1. hexagonal NpCl₃ (P6₃/m, hexagonal): SevenNet-l3i5 (machine-learned potential) elastic constant C44 18.60 GPa, Poisson's ratio (Hill average) 0.291, longitudinal speed of sound in a polycrystal 2.851 km/s, transverse speed of sound in a polycrystal 1.547 km/s, elastic Debye temperature 174.1 K
2. WTe2 (Pmn21), holes: r²SCAN+SOC (remark: The undoped crystal's own electrons and holes change the coefficient by 10 μV/K or more up to 10²⁰ per cm³ at 300 K, up to 10²¹ at 600 K and up to 10²¹ at 900 K, and the second set's often at heavier doping and lower temperature too. Those values, of which some even have their sign reversed, hang on the overlap, and on giving electrons and holes the same relaxation time. r2SCAN can close a real gap. HSE06 gives these bands no gap) Seebeck coefficient at 900 K (doping 1e+18 per cm³) -31 μV/K, Seebeck coefficient at 900 K (doping 1e+19 per cm³) -29 μV/K, Seebeck coefficient at 900 K (doping 1e+20 per cm³) -13 μV/K, Seebeck coefficient at 900 K (doping 1e+21 per cm³) 94 μV/K
3. orthorhombic AgN₃O₄ (Pbca, orthorhombic): r²SCAN bulk over shear modulus 3.17, longitudinal sound speed 2.96 km/s, transverse sound speed 1.39 km/s, mean sound speed 1.57 km/s, Debye temperature 202 K, minimum lattice thermal conductivity 0.60 W/(m K)
4. BiOCl(001)/InAs(100): r²SCAN+rVV10 with HSE06 band edges valence offset (film less substrate) -3.63 eV, conduction offset (film less substrate) -0.555 eV
5. orthorhombic Cu₅ZnAl₂ (Cmmm, orthorhombic), using the Ni₅ZnAl₂ cell parameters: GGA-PBEsol phonon-limited resistivity at 300 K 3.1 μΩ cm
6. orthorhombic Y₂Ag₂Si₃ (Cmcm, orthorhombic): r²SCAN states at the Fermi level per eV per atom of its element (Y 4d) 0.43, states at the Fermi level per eV per atom of its element (Ag 4d) 0.051, states at the Fermi level per eV per atom of its element (Si 3p) 0.17
7. triclinic C₃₆H₃₄N₂NiO₆ (P-1, triclinic): r²SCAN+rVV10 nearest neighbours (H–C) 1.08 Å, nearest neighbours (C–O) 1.25 Å, nearest neighbours (N–C) 1.33 Å, nearest neighbours (C–C) 1.36 Å, nearest neighbours (Ni–O) 2.03 Å
8. VCoRhZn (P4mm): r²SCAN volume 12.7 Å³/atom
9. RbAgSO4 (P31c): r²SCAN energy above hull 16 meV/atom, cohesive energy 4.06 eV/atom, density 3.98 g/cm³
10. trigonal NiIrSn₂ (P-3m1, trigonal): r²SCAN mean Bader charge (Ni) -0.29 e, mean Bader charge (Ir) -1.07 e, mean Bader charge (Sn) 0.68 e
11. orthorhombic RbTbCdTe₃ (Cmcm, orthorhombic): r²SCAN+rVV10 rms displacement at 298 K (Rb, a) 0.146 Å, rms displacement at 298 K (Rb, b) 0.149 Å, rms displacement at 298 K (Rb, c) 0.207 Å, rms displacement at 298 K (Tb, a) 0.102 Å, rms displacement at 298 K (Tb, b) 0.137 Å, rms displacement at 298 K (Tb, c) 0.109 Å
12. monoclinic Pb(HF₂)F₃ (C2/c, monoclinic): r²SCAN+rVV10 electron density of states mass 0.72 m_e, effective density of conduction states at 300 K 1.5e+19 per cm³, distance to the next conduction band 1.94 eV, hole mass 8.0 m_e, hole density of states mass 11 m_e, effective density of valence states at 300 K 8.6e+20 per cm³
13. monoclinic C₁₈H₁₆Ge (C2/c, monoclinic): r²SCAN+rVV10 hole mass (at 24° from [101]) 3.1 m_e, hole mass (along b) 14 m_e, hole mass (along [10−1]) 35 m_e
14. orthorhombic TaNb₁₂Au₃ (Pmmm, orthorhombic): r²SCAN electrons per atom (filled shells, Ta 5d) 3.9, band centre from the Fermi level (filled shells, Ta 5d) -1.91 eV, electrons per atom (filled shells, Nb 4d) 4.3, band centre from the Fermi level (filled shells, Nb 4d) -1.95 eV, electrons per atom (filled shells, Au 5d) 9.4, band centre from the Fermi level (filled shells, Au 5d) -5.66 eV
15. (11-20)-oriented hexagonal HNiOCl surface (P6₃mc, hexagonal), 8.3 Å thick: r²SCAN+rVV10 surface electron affinity 4.89 eV
16. SbPF6 (Pm), 121Sb Mössbauer spectrum: r²SCAN+rVV10 isomer shift against InSb (Sb) -5.91 mm/s, quadrupole coupling (Sb) 18.20 mm/s, field gradient Vzz (Sb) -41.5 ×10²¹ V/m², field gradient's asymmetry (Sb) 0.34
17. olivine-type Ca₂SiSe₄, Si self-interstitial (Siᵢ): r²SCAN+rVV10 with HSE06 band edges emission width at 300 K (electron capture at charge +2) 0.34 eV
18. SrYPt2Zn2 (P-3m1): LDA energy of formation -0.80 eV/atom
19. monoclinic Ba₂LaPaO₆ (P2₁/c, monoclinic): r²SCAN electron density of states mass 14 m_e, effective density of conduction states at 300 K 1.4e+21 per cm³, distance to the next conduction band 0.00 eV, hole mass 1.8 m_e, hole density of states mass 2.4 m_e, effective density of valence states at 300 K 9.4e+19 per cm³
20. monoclinic Tl₂Ge₂Se₅ (C2/c, monoclinic): r²SCAN+rVV10 shifted to the HSE06 gap refractive index at long wavelengths 2.77, electronic permittivity 7.69, refractive index at 589 nm 3.18, birefringence at long wavelengths 0.060, birefringence at 589 nm 0.145, onset of direct absorption at 1 per μm 2.30 eV
21. monoclinic MgV₃O(PO₄)₃ (P2₁/m, monoclinic): r²SCAN+U field gradient Vzz (Mg) -1.19 ×10²¹ V/m², field gradient's asymmetry (Mg) 0.13, quadrupole coupling size (Mg) 5.70 MHz, highest NQR line (Mg) 1.71 MHz
22. rhombohedral Zn₄SeS₃ (R3m, rhombohedral), Se-on-Zn antisite (Se_{Zn}), Wyck. 3a, frac. coords. 0 0 0.5: r²SCAN with HSE06 band edges (remark: further charges may be stable) unpaired electrons (charge +1) 1, unpaired electrons (charge 0) 0.00, unpaired electrons (charge -1) 1, unpaired electrons (charge -2) 0.00
23. monoclinic CdHfSiO₅ (C2/c, monoclinic): r²SCAN nearest neighbours (Si–O) 1.63 Å, nearest neighbours (Hf–O) 2.03 Å, nearest neighbours (Cd–O) 2.13 Å
24. trigonal YPd₃As₂ (P-3m1, trigonal): r²SCAN electrons per atom (filled shells, As 4p) 3.7, band centre from the Fermi level (filled shells, As 4p) -4.07 eV